Calculated properties

formula & space group & theory & remark & result \\
\hline
GeSiSe3 & C2/m & optB86b-vdW & - & cell volume V (Z = 4) 497.4 Å³ \\
Sc2MgAlC4 & Immm & DFT-r2SCAN & - & cell volume V (Z = 2) 183.0 Å³; volume per atom 11.44 Å³ \\
CoO & P4$_2$/mmc & DFT-PBE & - & cell volume V 38.90 Å³; number of formula units Z 2 \\
Th$_3$Sn$_2$S$_3$ & I4/mmm & r2SCAN+rVV10 & - & cell volume V 387.0 Å³; number of atoms in the cell 16 \\
Sc5InN6 & P4/mmm & DFT-PBEsol & - & cell volume V 136.8 Å³; number of atoms in the cell 12; volume per atom 11.40 Å³ \\
Y$_4$ZnAl & P4/mmm & DFT-PBEsol & - & cell volume V (6 atoms) 153.3 Å³ \\
SrH$_2$GeO$_2$BrCl & Cm & DFT-r2SCAN & - & cell volume V 272.7 Å³; number of atoms in the cell 16 \\
TlS$_2$VO$_8$ & P-1 & PBE+U & - & cell volume V 185.9 Å³; number of formula units Z 1; volume per atom 15.49 Å³ \\
TlPb & R-3m & DFT (LDA) & - & cell volume V (hexagonal axes, Z = 3) 167.3 Å³ \\
SnSiO$_4$ & P2$_1$/c & SevenNet-l3i5 (machine-learned potential) & - & cell volume V (12 atoms) 121.6 Å³ \\
InS & P6$_3$/mmc & r2SCAN+rVV10 & - & cell volume V 211.4 Å³; number of atoms in the cell 8 \\
Mg$_4$AsF$_5$ & P31m & DFT-PBEsol & doubtful: the cell's symmetry or starting geometry may have kept it from a lower structure & cell volume V 160.0 Å³; number of formula units Z 1 \\
Li$_2$Si$_5$O$_{11}$ & Aem2 & r2SCAN+rVV10 & - & cell volume V (72 atoms) 882.0 Å³ \\
Mg$_3$Pt$_2$Cu & Cmmm & DFT-r2SCAN & - & cell volume V (12 atoms) 185.0 Å³ \\
Cs$_2$Pu$_2$O$_7$ & C2/m & DFT-r2SCAN & - & cell volume V 422.4 Å³; number of formula units Z 2; volume per atom 19.20 Å³ \\
Mg$_{27}$Se$_{26}$S & Fm-3m & r2SCANh & - & cell volume V 4383 Å³; number of atoms in the cell 216 \\
cubic EuTiO$_3$ & - & optB86b-vdW & - & cell volume V (Z = 1) 59.25 Å³ \\
Li$_2$YLuS$_4$ & I-4m2 & PET-OMAD-S (machine-learned potential) & - & cell volume V 308.7 Å³; number of formula units Z 2 \\
Ba2YAsO6 & Fm-3m & PET-OMat-S (machine-learned potential) & - & cell volume V 568.9 Å³; number of formula units Z 4 \\
Pb$_2$ZnF$_6$ & I4/mmm & DFT-PBE & - & cell volume V 262.2 Å³; number of formula units Z 2; volume per atom 14.57 Å³ \\
In2Sb2TeS3Se2 & Pm & rVV10 & - & cell volume V (10 atoms) 292.3 Å³ \\
Na4GaCl5 & C2/m & DFT (LDA) & - & cell volume V 432.0 Å³; number of atoms in the cell 20 \\
Cr2SnTe5 & P21/m & r2SCAN+rVV10 & - & cell volume V 452.3 Å³; number of atoms in the cell 16 \\
HgV$_2$P$_4$O$_{14}$ & P-1 & DFT-PBE & - & cell volume V (Z = 1) 271.7 Å³ \\
RbKTe & Pnma & r2SCAN+rVV10 & - & cell volume V (Z = 4) 505.4 Å³ \\
Sn$_2$GeSiO$_8$ & I-4 & DFT-r2SCAN & - & cell volume V 241.9 Å³; number of formula units Z 2 \\
Cu3Mn3O8 & R-3m & DFT-r2SCAN & - & cell volume V (hexagonal axes, 42 atoms) 422.9 Å³ \\
Ba$_2$Cu$_2$BiSb & P-4m2 & BEEF-vdW & - & cell volume V (Z = 2) 378.5 Å³ \\
ZnSnO$_3$ & R3m & SevenNet-0+D3(BJ) (machine-learned potential) & - & cell volume V (hexagonal axes, Z = 3) 180.4 Å³ \\
Heusler VCo$_2$Al & - & DFT-r2SCAN & - & cell volume V (Z = 4) 188.6 Å³; volume per atom 11.79 Å³ \\
CaHfO$_3$ & Imma & DFT-r2SCAN & - & cell volume V 257.4 Å³; number of atoms in the cell 20; volume per atom 12.87 Å³ \\
Ru$_4$Cu$_3$NiP$_4$ & P-43m & DFT-r2SCAN & - & cell volume V 158.6 Å³; number of atoms in the cell 12 \\